Compound & Space group & Case & Method & Result \\
\hline
Pd$_{3}$SrZn$_{2}$ & P6/mmm & at: L & PBEsol, harmonic & ratio of the lowest phonon gap's upper edge to its lower (1 if there is no gap) by PBEsol 1.05; zero-point energy by PBEsol 25.6 meV per atom; vibrational entropy at 298 K by PBEsol 229.2 J/(mol K); lowest phonon at L (negative if imaginary) by PBEsol 34 cm⁻¹ \\
InKSnTe$_{4}$ & I222 & element: In & PBEsol, harmonic & ratio of the lowest phonon gap's upper edge to its lower (1 if there is no gap) by PBEsol 1; zero-point energy by PBEsol 17.6 meV per atom; vibrational entropy at 298 K by PBEsol 351.4 J/(mol K); harmonic heat capacity at 298 K by PBEsol 170.8 J/(mol K); mean frequency of In's vibrations by PBEsol 111 cm⁻¹; root-mean-square displacement of In along one axis at 298 K by PBEsol 0.170 Å \\
BaHgO$_{2}$ & P6$_{3}$/mmc & - & PBEsol, harmonic & ratio of the lowest phonon gap's upper edge to its lower (1 if there is no gap) by PBEsol 1.8; zero-point energy by PBEsol 41.8 meV per atom; vibrational entropy at 298 K by PBEsol 138.8 J/(mol K); harmonic heat capacity at 298 K by PBEsol 86.8 J/(mol K) \\
BaCl$_{6}$LaNa & P3 & - & PBEsol, harmonic & ratio of the lowest phonon gap's upper edge to its lower (1 if there is no gap) by PBEsol 1; zero-point energy by PBEsol 25.7 meV per atom; vibrational entropy at 298 K by PBEsol 338.4 J/(mol K); harmonic heat capacity at 298 K by PBEsol 215.1 J/(mol K) \\
Cs$_{3}$GaTe$_{3}$ & P6$_{3}$/m & - & PBEsol, harmonic & ratio of the lowest phonon gap's upper edge to its lower (1 if there is no gap) by PBEsol 1.41; zero-point energy by PBEsol 13.9 meV per atom; vibrational entropy at 298 K by PBEsol 401.8 J/(mol K) \\
CaN$_{2}$ & I4/mmm & - & PBEsol, harmonic & ratio of the lowest phonon gap's upper edge to its lower (1 if there is no gap) by PBEsol 3.41; zero-point energy by PBEsol 70.6 meV per atom; vibrational entropy at 298 K by PBEsol 63.0 J/(mol K) \\
Ag$_{2}$STeTl$_{2}$ & Pmn2$_{1}$ & - & PBEsol, harmonic & ratio of the lowest phonon gap's upper edge to its lower (1 if there is no gap) by PBEsol 1; zero-point energy by PBEsol 15.0 meV per atom; vibrational entropy at 298 K by PBEsol 327.0 J/(mol K) \\
Au$_{2}$CdTh$_{2}$ & P4/mbm & element: Au & PBEsol, harmonic & ratio of the lowest phonon gap's upper edge to its lower (1 if there is no gap) by PBEsol 1; zero-point energy by PBEsol 15.3 meV per atom; vibrational entropy at 298 K by PBEsol 250.0 J/(mol K); mean frequency of Au's vibrations by PBEsol 85 cm⁻¹; mean force constant of Au by PBEsol 95 N/m; root-mean-square displacement of Au along one axis at 0 K by PBEsol 0.0342 Å \\